DFT results

r2SCAN meta-GGA run on Pd7Pt2Bi2 [Imm2] finished: lightness (L*) = 84, a* (CIELAB colour) = 1, CIELAB b* = 3, C* (CIELAB color) = 3
r2SCAN meta-GGA run on LaTiAs [P4/nmm] finished: wavelength at the reflectance minimum = 440 nm, minimum reflectance of the dip = 33 %
r2SCAN meta-GGA run on Mg7Rh [R-3m] finished: ε_2^inter(0.5 eV) = 59, ε_2^inter(0.75 eV) = 36, ε_2^inter(1 eV) = 33, ε_2^inter(1.25 eV) = 35, ε_2^inter(1.5 eV) = 29, ε_2^inter(2 eV) = 19
r2SCAN meta-GGA run on NbZnGaAl [I-4m2] finished: Nb 4d orbital occupancy per atom = 4.7, occupied Nb 4d band center relative to the Fermi level = -1.93 eV, Zn 3d orbital occupancy per atom = 9.9, occupied Zn 3d band center relative to the Fermi level = -7.20 eV, Ga 4s orbital occupancy per atom = 1.1, occupied Ga 4s band center relative to the Fermi level = -6.39 eV
r2SCAN+rVV10 run on fcc Al(100)/hexagonal VP(10-10) interface finished: work of separation = 2.08 J m⁻², shortest nearest-neighbor distance across the interface = 2.36 Å, Φ(film) − Φ(substrate) = -0.606 eV
r2SCAN with HSE06 band edges run on KBOF2 [P2_1/c], vacant fluorine site, Wyckoff position 4e (0.49, 0.65, 0.07), at the chemical potential limit most favorable to the defect (remark: further charges may be stable) finished: formation energy for E_F in the middle of the band gap = 0.12 eV
vdW-DF-cx run on Ba4BiAsO8 [Cmmm], +1.5% uniaxial strain along [100], other dimensions held finished: calculated direct gap E_g,dir = 1.946 eV
r2SCAN meta-GGA run on CaAg2Ge [P4/nmm] finished: volume-normalized absorption cross section of a small nanosphere in water (400–700 nm) = 16 μm²/μm³, volume-normalized absorption cross section of a small nanosphere in water (700–1350 nm) = 2.2 μm²/μm³
r2SCAN meta-GGA run on CaMg2AgAu4 [R-3m] finished: unscreened free-carrier plasma energy ħω_p = 5.81 eV, minimum principal-axis bare plasma energy ħω_p,min = 4.77 eV, lowest volume plasmon energy E_p = 7.87 eV, plasmonic figure of merit −ε′/ε″ at 633 nm = 1.2, solar absorptance of an opaque sample = 24 %, T_lum (film thickness 10 nm) = 32 %
r2SCAN meta-GGA run on Cu2HgSiTeS3 [Cm] finished: rms atomic displacement of copper per Cartesian direction at 0 K = 0.055 Å, rms atomic displacement of mercury per Cartesian direction at 0 K = 0.046 Å, rms atomic displacement of silicon per Cartesian direction at 0 K = 0.049 Å, rms atomic displacement of tellurium per Cartesian direction at 0 K = 0.038 Å, rms atomic displacement of sulfur per Cartesian direction at 0 K = 0.051 Å
TPSS run on ordered In0.5Al0.5N(100) [Pna2_1], slab thickness = 8.6 Å finished: surface electron affinity = 4.09 eV
BLYP run on Ca2AuAg [P4/mmm] finished: lowest ω_opt(Γ) (< 0 if imaginary) = 45.09 1/cm
r2SCAN+rVV10 with HSE06 band edges run on orthorhombic SnSe [Pnma], vacant selenium site, growth conditions most conducive to defect formation (remark: further charges may be stable) finished: ΔE_f(q = +2) with the Fermi energy at the VBM = 0.36 eV, ΔE_f(q = +1) with the Fermi energy at the VBM = 1.19 eV, ΔE_f(q = 0) with the Fermi energy at the VBM = 1.51 eV
GGA-PBEsol run on ordered Hf0.5Zr0.5Si [Amm2] finished: formation energy from the elements = -0.96 eV atom⁻¹
r2SCAN meta-GGA run on double perovskite Ba2HoNbO6 finished: bulk elastic modulus = 153 GPa
r2SCAN+rVV10 run on LaTaS4 [I4_1/amd] (remark: has imaginary modes; without LO-TO splitting) finished: highest phonon wavenumber at q = 0 (without LO–TO splitting) = 482 1/cm
r2SCAN meta-GGA run on Pt2O3F2 [P-1] finished: ρλ figure of merit along the worst transport axis = 112 ×10⁻¹⁶ Ω m², spin polarization of the current = -25 %
r2SCAN+rVV10 shifted to the HSE06 gap run on CdI2 [P-3m1] finished: RI (long-wavelength limit) = 2.23, high-frequency dielectric constant = 4.99, refractive index at a wavelength of 589 nm = 2.34, long-wavelength refractive-index anisotropy = 0.028, birefringence at a wavelength of 589 nm = 0.028, Abbe no. = 16; vs experimental value: CdI2 (phase not stated): refractive index 2.7 (at 600 nm), electronic permittivity 4.3 (along c, infrared reflectivity), size of the birefringence 0.3 (single crystal, at 400 nm, approximate, uniaxial negative, near absorption threshold)
r2SCAN meta-GGA run on pyrochlore Sm2Ti2O7 (remark: has imaginary modes) finished: high-frequency dielectric constant = 5.50, refractive index = 2.34, optical anisotropy Δn = 0.000, reflectivity below the band gap = 0.162, electronic polarizability volume = 19.2 Å³ per formula unit, maximum polar LO phonon wavenumber = 703 1/cm
r2SCAN meta-GGA run on Na4CrO5 [I4] finished: electron density-of-states effective mass = 33 m_0, effective density of states at the conduction band edge at 300 K = 4.7e+21 cm⁻³, energy separation between the two lowest conduction bands = 0.31 eV, m_h* = 19 m_0, hole density-of-states effective mass = 20 m_0, N_v at 300 K = 2.3e+21 cm⁻³
r2SCAN+rVV10 run on C12H10Cl2N6S2Zn [C2/c] finished: calculated band gap = 2.14 eV
r2SCAN meta-GGA run on TaMn2 [P63/mmc], (10-10) surface, ending in half a plane of Mn over 2 Mn and 2 Ta finished: local moment on the manganese atoms nearest the surface = 3.90 μB
r2SCAN+rVV10 run on non-crystalline titanium niobium silicon oxide (Nb/(Ti+Nb+Si) = 0.2, Si/(Ti+Nb+Si) = 0.06) (remark: a learned potential made the glass) finished: average Z*(Nb) = 6.37 e, average Z*(O) = -2.57 e, average Z*(Si) = 4.25 e, average Z*(Ti) = 5.27 e
r2SCAN shifted to the HSE06 gap run on BaWO3(SeO3) [P2_1/c] finished: refractive index at 589 nm for light polarized almost perpendicular to the bc plane = 1.89, principal index of refraction at λ = 589 nm with vibration direction 4° from c = 2.06, refractive index n_b at 589 nm = 2.07
AM05 run on Sr2ZnBiAs [Cmc2_1] (remark: doubtful: the gap is so narrow that the bands may be crossed or inverted) finished: calculated direct gap E_g,dir = 0.212 eV
r2SCAN meta-GGA run on Rh2Sn6Ge [P-3m1] finished: ρ = 7.46 g/cm³, ΔE vs. competing phases = 26 meV atom⁻¹, cohesive energy of the solid = 4.06 eV atom⁻¹, density of states at the Fermi level = 0.27 per eV per atom
r2SCAN+U run on inverse spinel NiFe2O4 [Imma] finished: bulk elastic modulus = 198 GPa; vs experimental value: NiFe2O4 (spinel, Fd-3m): bulk modulus 182 GPa
r2SCAN+rVV10 run on FeNbTe3 [P2_1/m] finished: sliding energy barrier = 4.49 meV/Å^2
r2SCAN meta-GGA run on Cu2SnF8 [C2/m] finished: Pugh ratio (K/G) = 2.68, longitudinal acoustic velocity = 4.27 km/s, transverse acoustic velocity = 2.13 km/s, average speed of sound = 2.39 km/s, θ_D = 307 K, minimum lattice contribution to the thermal conductivity = 0.88 W/(m K)
BEEF-vdW run on Co7GeSi6 [P4/mmm] finished: magnetic moment per atom = 0.27 μB/atom
r2SCAN meta-GGA run on Ti3Ta2C4 [C2/m] finished: atomic volume = 11.6 Å3/atom
r2SCAN + spin-orbit coupling run on Ba2AgCuS2F2 [P-4m2], free holes finished: 600 K Seebeck coefficient when doped to 1e+18 carriers per cubic centimeter = 710 μV K⁻¹, 600 K Seebeck coefficient when doped to 1e+19 carriers per cubic centimeter = 511 μV K⁻¹, 600 K Seebeck coefficient when doped to 1e+20 carriers per cubic centimeter = 313 μV K⁻¹, 600 K Seebeck coefficient when doped to 1e+21 carriers per cubic centimeter = 119 μV K⁻¹